Calculated properties

At the SevenNet-l3i5 (machine-learned potential) level, BaLaSc2O6 (space group Fm-3m) (remark: without LO-TO splitting) shows an ω_max(Γ) of 745 1/cm.
According to PET-OMat-S (machine-learned potential), V4CdO10 (space group Amm2) (remark: without LO-TO splitting) has an ω_max(Γ) of 1056 1/cm.
According to r2SCAN+D4, AgHI2 (space group I4/mcm) (remark: without LO-TO splitting) has an ω_max(Γ) of 744 1/cm.
At the r2SCAN meta-GGA level, cubic Hf3N4 (space group I-43d) (+3% uniaxial strain along [110]) (remark: without LO-TO splitting) shows an ω_max(Γ) of 702 1/cm.
At the r2SCAN meta-GGA level, Ba2CrNbS6 (space group C2/m) (remark: without LO-TO splitting) shows an ω_max(Γ) of 424 1/cm.
At the DFT (PBEsol) level, LuPd2Sn (space group Fm-3m) (+2.25% shear strain between [001] and [110]) (remark: without LO-TO splitting) shows an ω_max(Γ) of 149 1/cm.
According to DFT (PBEsol), ScAgZn2 (space group Fm-3m) (remark: without LO-TO splitting) has an ω_max(Γ) of 251 1/cm.
At the GFN1-xTB (tight binding) level, InAl4BP6 (space group P3m1) (remark: without LO-TO splitting) shows an ω_max(Γ) of 657 1/cm.
At the r2SCAN+D3(BJ) level, Sb4Se3 (space group R-3m) (remark: without LO-TO splitting) shows an ω_max(Γ) of 202 1/cm.
According to DFT (PBEsol), Cs2PtCl2Br2 (space group Pmm2) (-3% biaxial strain in the (001) plane) (remark: without LO-TO splitting) has an ω_max(Γ) of 314 1/cm.
According to PET-OMat-S (machine-learned potential), ScIr2RhB2 (space group Cmmm) (remark: without LO-TO splitting) has an ω_max(Γ) of 663 1/cm.
According to HSE06 hybrid DFT, LiYbSe2 (space group R-3m) (remark: without LO-TO splitting) has an ω_max(Γ) of 252 1/cm.